Simulation summary

| compound | space group | case | theory | remark | result |
|---|---|---|---|---|---|
| Eu₃SnZnTe₅ | R3m, no. 160 | (0001) plane strained biaxially by +3%, remaining dimensions unchanged | GGA-PBEsol | doubtful: the average over energy may be far from the value at the Fermi level itself, and can even change the other way | DOS near E_F (about ±0.2 eV) 1.517 states/eV per atom; near-E_F spin polarization 91.23 % |
| Ti4GaSn | P-6m2 | -1.5% biaxial strain in the (11-20) plane | r²SCAN | - | DOS near E_F (about ±0.2 eV) 0.905 states/eV per atom; energy relative to the unstrained structure 5.937 meV per atom; average in-plane stress (σ_xx + σ_yy)/2 (tensile > 0) -3.816 GPa |